DFT results

| compound | space group | system | theory | strain energy per atom [meV/atom] | tension-positive uniaxial stress [GPa] |
|---|---|---|---|---|---|
| rhombohedral cadmium sulfide (CdS) | R3m | under uniaxial strain of -3% in the [11̄00] direction | PET-OMat-S+D3(BJ) (machine-learned potential) | 3.072 | -1.247 |